DFT results

VP4 (C2/m), (001) surface, 9.8 Å film by PBEsol+DMFT -> coefficient of the T-linear term in the electronic heat capacity 6.125 mJ/(mol K²)
MgTiGa2 (P4/mmm), +0.8% uniaxial strain along [001] by PBEsol+DMFT -> coefficient of the T-linear term in the electronic heat capacity 4.336 mJ/(mol K²)
CoBeB (Cc), double counting: fixed, bands: r2scan, kelvin: 600 by r2SCAN+DMFT at 600 K with a fixed double counting -> DMFT magnetic-ion character of the band-edge states (lesser of the two edge values, 0 if there is no gap or a broad band defines it) 0.00 %, electronic heat capacity coefficient by DMFT 2.7 mJ/(mol K²)
NbTe$_2$ (P6$_3$/mmc) by r2SCAN+rVV10 -> energy above the hull (EAH) 16 meV per atom, cohesive energy per atom 4.46 eV per atom, density of states at the Fermi energy 0.64 per eV per atom, bare Sommerfeld coefficient 4.56 mJ/(mol K²), ρ$_{calc}$ 7.07 g cm⁻³; vs observed: NbTe2 (C2/m): Sommerfeld coefficient = 3 mJ/(mol K²); NbTe2 (hexagonal): density = 7.6 g/cm³ (298 K)
Ca$_4$Ni$_2$RhC$_5$ (C2/m) by DFT (r2SCAN) -> energy above the hull (EAH) 20 meV per atom, cohesive energy per atom 5.38 eV per atom, density of states at the Fermi energy 0.21 per eV per atom, bare Sommerfeld coefficient 5.9 mJ/(mol K²), ρ$_{calc}$ 3.81 g cm⁻³
Co$_2$ZnIn$_5$ (P4$_2$/m) by DFT (r2SCAN) -> energy above the hull (EAH) 0.0 meV per atom, cohesive energy per atom 2.91 eV per atom, density of states at the Fermi energy 0.09 per eV per atom, bare Sommerfeld coefficient 1.76 mJ/(mol K²), ρ$_{calc}$ 8.02 g cm⁻³
RhPt$_2$Zn$_4$ (I4/mmm) by DFT (r2SCAN) -> energy above the hull (EAH) 35 meV per atom, cohesive energy per atom 3.76 eV per atom, density of states at the Fermi energy 0.26 per eV per atom, bare Sommerfeld coefficient 4.34 mJ/(mol K²), ρ$_{calc}$ 11.76 g cm⁻³, ΔE$_f$ with SOC -0.496 eV per atom
Ba2Rh3PdBi4 (P-4m2) by r2SCAN+rVV10 -> energy above the hull (EAH) 21 meV per atom, cohesive energy per atom 4.22 eV per atom, density of states at the Fermi energy 0.63 per eV per atom, bare Sommerfeld coefficient 14.9 mJ/(mol K²), ρ$_{calc}$ 10.14 g cm⁻³, ΔE$_f$ with SOC -0.517 eV per atom
cubic Ca$_2$Sn by DFT (r2SCAN) -> lowest optical-branch frequency at the BZ center (negative for an imaginary mode) 148.3 cm^-1, mean coefficient of linear thermal expansion at T = 300 K 13.40 ppm/°C, mode-averaged Grüneisen parameter at T = 300 K 1.199, heat capacity at 300 K under constant pressure 73.17 J/(mol K), S at 298.15 K 115.08 J/(mol K)
VPd$_2$Ag (I4/mmm), on the lattice of VPd2Cu by PBEsol+DMFT -> coefficient of the T-linear term in the electronic heat capacity 27.604 mJ/(mol K²)
a-Si$_{20.6}$B$_{11.8}$Mg$_{4.4}$O$_{63.2}$ by r2SCAN+rVV10 (remark: a learned potential made the glass) -> phonon contribution to the entropy at 300 K 1.70 k_B per atom, zero-point vibrational energy (ZPVE) 109 meV per atom
Tl4PbI6 (Pbam) by r2SCAN+rVV10 -> phonon entropy at 50 K 211 J/(mol K), phonon entropy at 100 K 380 J/(mol K), phonon entropy at 200 K 564 J/(mol K), phonon entropy at 298 K 672 J/(mol K), phonon entropy at 600 K 864 J/(mol K), phonon entropy at 1000 K 1004 J/(mol K)
Fe$_3$Pt$_2$ (P4/mmm) by DFT (r2SCAN) -> energy above the hull (EAH) 16 meV per atom, cohesive energy per atom 5.34 eV per atom, density of states at the Fermi energy 0.63 per eV per atom, bare Sommerfeld coefficient 7.40 mJ/(mol K²), ρ$_{calc}$ 13.69 g cm⁻³, ΔE$_f$ with SOC -0.260 eV per atom
CaMgIrSn (Cmc2$_1$) by DFT (r2SCAN) -> energy above the hull (EAH) 0.0 meV per atom, cohesive energy per atom 4.13 eV per atom, density of states at the Fermi energy 0.39 per eV per atom, bare Sommerfeld coefficient 3.68 mJ/(mol K²), ρ$_{calc}$ 7.13 g cm⁻³, ΔE$_f$ with SOC -0.572 eV per atom
Mn$_2$WSi (P4/mmm) by DFT (r2SCAN) -> energy above the hull (EAH) 219 meV per atom, cohesive energy per atom 4.81 eV per atom, density of states at the Fermi energy 0.24 per eV per atom, bare Sommerfeld coefficient 2.28 mJ/(mol K²), ρ$_{calc}$ 11.15 g cm⁻³, ΔE$_f$ with SOC -0.036 eV per atom
RhGaO$_4$ (I4$_1$md), (1 1 0) surface, 11.2 Å film by PBEsol+DMFT -> coefficient of the T-linear term in the electronic heat capacity 10.026 mJ/(mol K²)